DFT results

crystal & space group & method & volumetric mass density [g/cc] & energy above the convex hull of competing phases [meV/atom] & cohesive energy [eV/atom] & electronic density of states at the Fermi level N(EF) [per eV per atom] \\
\hline
Zr8GeSi7 & P21/m & r²SCAN & 5.82 & 1 & 6.10 & 0.21 \\